crystal & space group & method & result \\
\hline
Hg(NO$_3$)(OH) & #14 & r2SCAN+rVV10 & main component V$_{zz}$ of the EFG tensor at N 0.34 ×10²¹ V/m²; main component V$_{zz}$ of the EFG tensor at H 3.10 ×10²¹ V/m²; EFG asymmetry parameter η at the H site 0.09 \\
SrCaNiZn & R3m & r2SCAN+rVV10 & main component V$_{zz}$ of the EFG tensor at Sr -2.09 ×10²¹ V/m²; EFG asymmetry parameter η at the Sr site 0.00; magnitude of e²qQ/h at the Sr site 15.4 MHz; highest NQR transition frequency for Sr 2.57 MHz; main component V$_{zz}$ of the EFG tensor at Ca -0.01 ×10²¹ V/m²; main component V$_{zz}$ of the EFG tensor at Ni 2.19 ×10²¹ V/m² \\
Na$_2$BaVSe$_4$ & #121 & r2SCAN+rVV10 & main component V$_{zz}$ of the EFG tensor at Na 1.62 ×10²¹ V/m²; EFG asymmetry parameter η at the Na site 0.00; magnitude of e²qQ/h at the Na site 4.08 MHz; highest NQR transition frequency for Na 2.04 MHz; main component V$_{zz}$ of the EFG tensor at Ba -5.97 ×10²¹ V/m²; EFG asymmetry parameter η at the Ba site 0.00 \\
Sr$_3$In$_9$Sn$_2$ & #71 & DFT (r2SCAN) & main component V$_{zz}$ of the EFG tensor at Sn -9.51 ×10²¹ V/m²; EFG asymmetry parameter η at the Sn site 0.46 \\
Cs$_2$KVF$_6$ & #166 & r2SCAN+U & main component V$_{zz}$ of the EFG tensor at F 5.27 ×10²¹ V/m²; EFG asymmetry parameter η at the F site 0.37 \\
LaTiSbO$_6$ & #33 & DFT (r2SCAN) & main component V$_{zz}$ of the EFG tensor at La 17.1 ×10²¹ V/m²; EFG asymmetry parameter η at the La site 0.38; magnitude of e²qQ/h at the La site 85.0 MHz; highest NQR transition frequency for La 17.9 MHz; main component V$_{zz}$ of the EFG tensor at Ti 2.01 ×10²¹ V/m²; EFG asymmetry parameter η at the Ti site 0.98 \\
Ba$_2$CoO$_4$ & #14 & r2SCAN+U & main component V$_{zz}$ of the EFG tensor at Co 2.65 ×10²¹ V/m²; EFG asymmetry parameter η at the Co site 0.55; magnitude of e²qQ/h at the Co site 26.9 MHz; highest NQR transition frequency for Co 5.59 MHz \\
Pd3PtB & Imma & DFT (r2SCAN) & main component V$_{zz}$ of the EFG tensor at B 0.47 ×10²¹ V/m²; EFG asymmetry parameter η at the B site 0.86; magnitude of e²qQ/h at the B site 0.465 MHz; highest NQR transition frequency for B 0.259 MHz \\
Ra4TeI5 & Immm & r2SCAN+rVV10 & main component V$_{zz}$ of the EFG tensor at Te 7.64 ×10²¹ V/m²; EFG asymmetry parameter η at the Te site 0.74 \\
monoclinic K2CeI4Cl2 & No. 12 & r2SCAN+rVV10 & main component V$_{zz}$ of the EFG tensor at I 8.18 ×10²¹ V/m²; EFG asymmetry parameter η at the I site 0.97; magnitude of e²qQ/h at the I site 136 MHz; highest NQR transition frequency for I 36.2 MHz; main component V$_{zz}$ of the EFG tensor at Cl 1.83 ×10²¹ V/m²; EFG asymmetry parameter η at the Cl site 0.15 \\
CsBiZn2Cl8 & R-3 & r2SCAN+rVV10 & main component V$_{zz}$ of the EFG tensor at Cs 3.68 ×10²¹ V/m²; EFG asymmetry parameter η at the Cs site 0.00; magnitude of e²qQ/h at the Cs site 0.305 MHz; highest NQR transition frequency for Cs 0.065 MHz; main component V$_{zz}$ of the EFG tensor at Bi -0.46 ×10²¹ V/m²; EFG asymmetry parameter η at the Bi site 0.00 \\
SrTa2Nb2O6 & P4/mmm & DFT (r2SCAN) & main component V$_{zz}$ of the EFG tensor at Sr 0.04 ×10²¹ V/m²; EFG asymmetry parameter η at the Sr site 0.00; magnitude of e²qQ/h at the Sr site 0.321 MHz; highest NQR transition frequency for Sr 0.054 MHz; main component V$_{zz}$ of the EFG tensor at Ta -27.4 ×10²¹ V/m²; EFG asymmetry parameter η at the Ta site 0.00 \\